Calculated properties

According to r2SCAN+rVV10 with HSE06 band edges, a lithium dopant on a cadmium site in AgCd$_{2}$AlTe$_{4}$ [I$\bar{4}$2m] (optimal growth conditions for forming the defect) has an E$_{form}$ at the VBM (q = +1) of 1.40 eV, an E$_{form}$ at the VBM (q = 0) of 0.86 eV and an E$_{form}$ at the VBM (q = -1) of 0.92 eV.
According to r2SCAN+rVV10 with HSE06 band edges, the hydrogen interstitial in gallium antimonide-I (optimal growth conditions for forming the defect) has an E$_{form}$ at the VBM (q = +1) of 1.70 eV, an E$_{form}$ at the VBM (q = 0) of 2.36 eV and an E$_{form}$ at the VBM (q = -1) of 2.44 eV.
According to r2SCAN with HSE06 band edges, an oxygen dopant on a fluorine site in BaSrAg$_{2}$Te$_{2}$F$_{2}$ [P4mm] (optimal growth conditions for forming the defect) has an E$_{form}$ at the VBM (q = 0) of 0.62 eV and an E$_{form}$ at the VBM (q = -1) of 0.69 eV.
According to r2SCAN with HSE06 band edges, a calcium vacancy in CaCu$_{2}$O$_{4}$ [I4$_{1}$/a] (Δμ from equilibrium with the host's decomposition products) has an E$_{form}$ at the VBM (q = +2) of 4.57 eV and an E$_{form}$ at the VBM (q = -2) of 8.22 eV.
At the r2SCAN with HSE06 band edges level, O on S's site in AuAsOS [P21] (site 2a at 0.22 0.2 0.81, in the growth that favours it most) shows an E$_{form}$ at the VBM (q = 0) of 1.11 eV, an E$_{form}$ at the VBM (q = -1) of 4.07 eV and an E$_{form}$ at the VBM (q = -2) of 5.37 eV.
According to r2SCAN with HSE06 band edges, a titanium dopant on a tantalum site in monoclinic rubidium tantalate (lattice site 4h, frac. coords 0 0.19 0.5, in the growth limit where the defect forms most readily) has an E$_{form}$ at the VBM (q = +2) of -0.03 eV, an E$_{form}$ at the VBM (q = 0) of 1.51 eV, an E$_{form}$ at the VBM (q = -1) of 2.80 eV and an E$_{form}$ at the VBM (q = -2) of 7.58 eV.
According to r2SCAN+rVV10 with HSE06 band edges, a tellurium vacancy in BaAgTeF [P4/nmm] (optimal growth conditions for forming the defect) has an E$_{form}$ at the VBM (q = -4) of 11.86 eV.
At the r2SCAN with HSE06 band edges level, interstitial H in YZn3N3 [P63/mmc] (in the growth that favours it most) shows an E$_{form}$ at the VBM (q = +1) of -0.06 eV, an E$_{form}$ at the VBM (q = 0) of 1.78 eV and an E$_{form}$ at the VBM (q = -1) of 3.98 eV.
According to r2SCAN with HSE06 band edges, a barium vacancy in barium digermanate (BaGe$_{2}$O$_{5}$) [Cmce] (optimal growth conditions for forming the defect) has an E$_{form}$ at the VBM (q = +1) of 3.57 eV, an E$_{form}$ at the VBM (q = -1) of 4.58 eV and an E$_{form}$ at the VBM (q = -2) of 6.05 eV.
According to r2SCAN+rVV10 with HSE06 band edges, a sulfur vacancy in HfP$_{2}$S$_{6}$ [Fdd2] (16b site (0.01, 0.22, 0.99), under growth conditions most favorable to the defect) (remark: further charges may be stable; From another starting structure this defect rearranged the whole cell, so a lower form exists, its energies are upper limits, and its levels may be wrong) has an E$_{form}$ at the VBM (q = +1) of 0.73 eV and an E$_{form}$ at the VBM (q = 0) of 0.90 eV.
At the r2SCAN with HSE06 band edges level, a nitrogen dopant on an oxygen site in LaBiCu$_{2}$O$_{2}$S$_{2}$ [P4mm] (optimal growth conditions for forming the defect) shows an E$_{form}$ at the VBM (q = 0) of 3.35 eV and an E$_{form}$ at the VBM (q = -1) of 3.38 eV.
At the r2SCAN with HSE06 band edges level, a native titanium interstitial in barium pentatitanate (BaTi$_{5}$O$_{11}$) [P2$_{1}$/c] (optimal growth conditions for forming the defect) (remark: further charges may be stable) shows an E$_{form}$ at the VBM (q = +4) of -13.77 eV, an E$_{form}$ at the VBM (q = +3) of -10.40 eV, an E$_{form}$ at the VBM (q = +2) of -6.70 eV, an E$_{form}$ at the VBM (q = +1) of -3.01 eV and an E$_{form}$ at the VBM (q = 0) of 0.74 eV.
According to r2SCAN with HSE06 band edges, a nitrogen dopant on an oxygen site in barium orthogermanate (Ba$_{2}$GeO$_{4}$) [P2$_{1}$/c] (4e site, x = 0.23, y = 0.18, z = 0.93, in the growth limit that most favours the defect) has an E$_{form}$ at the VBM (q = +3) of -2.35 eV, an E$_{form}$ at the VBM (q = 0) of 2.30 eV and an E$_{form}$ at the VBM (q = -1) of 4.85 eV.
According to r2SCAN+rVV10 with HSE06 band edges, a cobalt dopant on a magnesium site in Mg$_{2}$Cd$_{3}$Se$_{5}$ [I$\bar{4}$m2] (optimal growth conditions for forming the defect) has an E$_{form}$ at the VBM (q = +3) of 0.98 eV, an E$_{form}$ at the VBM (q = +2) of 0.28 eV, an E$_{form}$ at the VBM (q = +1) of 0.05 eV, an E$_{form}$ at the VBM (q = 0) of 0.18 eV and an E$_{form}$ at the VBM (q = -1) of 2.68 eV.
At the r2SCAN with HSE06 band edges level, P vacancy in beta-CdP2 [P43212] (site 8b at 0.02 0.02 0.63, in the growth that favours it most) (remark: further charges may be stable) shows an E$_{form}$ at the VBM (q = +1) of 1.23 eV, an E$_{form}$ at the VBM (q = 0) of 2.07 eV and an E$_{form}$ at the VBM (q = -1) of 3.16 eV.
At the r2SCAN with HSE06 band edges level, a lead dopant on a bismuth site in Aurivillius-phase Bi$_{2}$W$_{2}$O$_{9}$ [Pbcn] (optimal growth conditions for forming the defect) shows an E$_{form}$ at the VBM (q = 0) of 1.61 eV and an E$_{form}$ at the VBM (q = -1) of 2.62 eV.
At the r2SCAN+rVV10 with HSE06 band edges level, an aluminum dopant on a tin site in BaSnS$_{3}$ [Pnma] (optimal growth conditions for forming the defect) shows an E$_{form}$ at the VBM (q = +1) of 0.91 eV, an E$_{form}$ at the VBM (q = 0) of 1.37 eV and an E$_{form}$ at the VBM (q = -1) of 1.86 eV.
According to r2SCAN with HSE06 band edges, a magnesium-on-scandium antisite in MgScGaO$_{4}$ [Imma] (optimal growth conditions for forming the defect) (remark: further charges may be stable) has an E$_{form}$ at the VBM (q = -1) of 2.36 eV.
According to r2SCAN with HSE06 band edges, an erbium dopant on a silver site in AgCuAl$_{2}$O$_{4}$ [P$\bar{6}$m2] (optimal growth conditions for forming the defect) (remark: further charges may be stable) has an E$_{form}$ at the VBM (q = +2) of 4.08 eV, an E$_{form}$ at the VBM (q = +1) of 5.18 eV and an E$_{form}$ at the VBM (q = 0) of 6.79 eV.
At the r2SCAN with HSE06 band edges level, a silicon-on-copper antisite in Tb$_{3}$CuSiSe$_{7}$ [P6$_{3}$] (optimal growth conditions for forming the defect) (remark: further charges may be stable) shows an E$_{form}$ at the VBM (q = +2) of -0.70 eV, an E$_{form}$ at the VBM (q = +1) of 0.29 eV, an E$_{form}$ at the VBM (q = -1) of 4.47 eV, an E$_{form}$ at the VBM (q = -2) of 6.89 eV and an E$_{form}$ at the VBM (q = -3) of 9.54 eV.
According to r2SCAN+rVV10 with HSE06 band edges, an iron dopant on a lithium site in CsLiHgTe$_{2}$ [I$\bar{4}$m2] (optimal growth conditions for forming the defect) (remark: further charges may be stable) has an E$_{form}$ at the VBM (q = +2) of -0.71 eV, an E$_{form}$ at the VBM (q = +1) of -0.23 eV, an E$_{form}$ at the VBM (q = 0) of 1.08 eV and an E$_{form}$ at the VBM (q = -1) of 3.10 eV.
According to r2SCAN+rVV10 with HSE06 band edges, a sulfur dopant on an oxygen site in Bi(HSeO$_{3}$)(SeO$_{3}$) [Cc] (lattice site 4a (0.24 0.23 0.13), growth environment most favourable for its incorporation) (remark: further charges may be stable) has an E$_{form}$ at the VBM (q = +2) of 2.36 eV, an E$_{form}$ at the VBM (q = +1) of 2.89 eV and an E$_{form}$ at the VBM (q = 0) of 3.75 eV.
According to r2SCAN+rVV10 with HSE06 band edges, interstitial Ba in Ba3TiS5 [I4/mcm] (in the growth that favours it most) (remark: further charges may be stable) has an E$_{form}$ at the VBM (q = +2) of 1.53 eV and an E$_{form}$ at the VBM (q = +1) of 3.12 eV.
At the r2SCAN with HSE06 band edges level, Pb on Sm's site in Pb2SmAl3O8 [Pn-3m] (in the growth that favours it most) (remark: The perfect crystal gains by a distortion that a defect or a carrier set off in another calculation, so it is probably unstable at 0 K, and these numbers are for the undistorted form) shows an E$_{form}$ at the VBM (q = +1) of -0.46 eV, an E$_{form}$ at the VBM (q = 0) of 0.72 eV and an E$_{form}$ at the VBM (q = -1) of 2.46 eV.